Simulation summary

Q: What does LDA give for As1 Pd2 Se3 Te3 [R3, no. 146]?
A: The magnetic moment is 0.00 μB/formula unit.

Task: estimate the PBEsol result for LaCr2Si2C [P4/mmm] (remark: the magnetic order is undecided).
Answer: magnetic moment 0.47 μB/formula unit

Task: estimate the r2SCAN+rVV10 result for MoI3 [Pmmn].
Answer: magnetic moment 0.00 μB/formula unit

Q: What does r²SCAN give for Al1 Ni1 Pt6 [Fmmm, no. 69]?
A: The magnetic moment is 1.98 μB/formula unit.

Q: What does r²SCAN give for Ru2 Zr1 [Fd3̄m, no. 227] (remark: the magnetic order is undecided)?
A: The magnetic moment is 0.00 μB/formula unit.

Task: estimate the r²SCAN result for Al1 Fe2 Ti1 [Fm3̄m, no. 225].
Answer: magnetic moment 0.97 μB/formula unit

Q: What does r²SCAN give for alpha-NaAlO₂?
A: The magnetic moment is 0.00 μB/formula unit.

Q: What does r2SCAN+rVV10 give for Ag2 Br2 F4 Sn1 [I4/mmm, no. 139]?
A: The magnetic moment is 0.00 μB/formula unit.

Q: What does PBE give for ZrOsSi [Ima2]?
A: The magnetic moment is 0.00 μB/formula unit.

Task: estimate the r2SCAN+rVV10 result for Br1 F2 In1 [I4₁/amd, no. 141].
Answer: magnetic moment 0.00 μB/formula unit

Q: What does PBEsol give for Ti8C2N5 [Immm]?
A: The magnetic moment is 0.00 μB/formula unit.

Q: What does r²SCAN give for Ga2 Te2 Ti5 [Cmce, no. 64]?
A: The magnetic moment is 0.00 μB/formula unit.

Task: estimate the r2SCAN+rVV10 result for F6 Na1 Sb1 [Fm3̄m, no. 225].
Answer: magnetic moment 0.00 μB/formula unit

Task: estimate the r2SCAN+U result for Cu2 Fe1 Mn1 O4 [P1̄, no. 2].
Answer: magnetic moment 0.00 μB/formula unit

Task: estimate the r2SCAN+rVV10 result for Cu1 K1 Te1 [P6₃/mmc, no. 194].
Answer: magnetic moment 0.00 μB/formula unit

Q: What does r2SCAN+rVV10 give for Mn1 Se6 Ta2 [C2/m, no. 12]?
A: The magnetic moment is 3.68 μB/formula unit.

Q: What does r²SCAN give for AuCrSe4 [P2/m]?
A: The magnetic moment is 0.00 μB/formula unit.

Q: What does r²SCAN give for Mg2 Mn1 S6 Sc2 [C2/m, no. 12] (remark: other calculations of this phase find no net moment)?
A: The magnetic moment is 5.00 μB/formula unit.

Q: What does r2SCAN+U give for F4 Mn1 Rb1 [P2₁/c, no. 14] (remark: the magnetic order is undecided)?
A: The magnetic moment is 4.00 μB/formula unit.

Q: What does r²SCAN give for clinopyroxene CaCoSi₂O₆ (remark: other calculations of this phase find no net moment)?
A: The magnetic moment is 3.0 μB/formula unit.

Q: What does PBE give for Hf2Ru3RhSi2 [Pn-3m]?
A: The magnetic moment is 0.00 μB/formula unit.

Task: estimate the r²SCAN result for As2 Ba1 Ge2 [P4₂mc, no. 105].
Answer: magnetic moment 0.00 μB/formula unit

Task: estimate the PBE result for CsLa2Au3Ge3 [P-6m2].
Answer: magnetic moment 0.00 μB/formula unit

Q: What does MS-PBEl give for Ta3Fe8Sn [R3m] (remark: another spin order may be lower)?
A: The magnetic moment is 12.74 μB/formula unit.

Q: What does r²SCAN give for N2 Ti3 [R3̄c, no. 167]?
A: The magnetic moment is 0.00 μB/formula unit.

Task: estimate the HSE06 result for Ag5Hg2In5(SO4)12 [P2/m].
Answer: magnetic moment 0.00 μB/formula unit

Q: What does r²SCAN give for Mn1 Sn1 Sr1 [P4/nmm, no. 129]?
A: The magnetic moment is 0.00 μB/formula unit.

Q: What does r2SCAN+rVV10 give for O4 U1 [I4/mmm, no. 139]?
A: The magnetic moment is 0.00 μB/formula unit.

Q: What does r2SCAN+rVV10 give for K1 O4 Tl2 V1 [P1̄, no. 2]?
A: The magnetic moment is 0.00 μB/formula unit.

Q: What does r²SCAN give for MgSe [P4/nmm]?
A: The magnetic moment is 0.00 μB/formula unit.

Task: estimate the r²SCAN result for Sr3Ni3Ga4 [R3m].
Answer: magnetic moment 0.00 μB/formula unit

Task: estimate the r²SCAN result for LaRh2Ir3 [P6/mmm].
Answer: magnetic moment 0.00 μB/formula unit